First-principles data

CuGa2 in Fm-3m, spin-orbit: if heavy; r2SCAN; phonon-limited resistivity at 300 K along the most conductive direction (r2SCAN, with any spin-orbit correction): 6.17 micro-ohm cm; ratio of worst-direction to best-direction resistivity in r2SCAN, after any SOC correction: 1.00; electrical resistivity due to phonon scattering at 77 K in the Ziman approximation, using r2SCAN with any correction for spin-orbit interaction: 1.09 micro-ohm cm; relative increase in electron-phonon resistivity with temperature at 300 K in r²SCAN (spin-orbit correction included, if any): 0.354 % per K; Drude momentum relaxation time of electrons at 300 K in r2SCAN, with any spin-orbit coupling correction included: 9.5 fs; plasma energy ħω_p calculated with r2SCAN, including any SOC shift: 9.13 eV
SrMgP2O7 in P21/c, at 300 kelvin; r2SCAN; lattice thermal conductivity along the a axis: 2.5 W/m-K; lattice thermal conductivity along the b axis: 2.4 W/m-K; lattice thermal conductivity along [001]: 2.1 W/m-K
ScGaO3 in C2/c, neutral missing Sc atom (VSc), 4e site (0, 0.1, 0.25), under Sc-rich conditions; r2SCAN; energy of formation with atoms fixed at their unrelaxed positions: 15.51 eV; change in net magnetisation: 1 μ_B
Y3Ga3Si2 in Cmcm; r2SCAN; ε_2^inter(3 eV): 14; ε_2^inter(5 eV): 9.7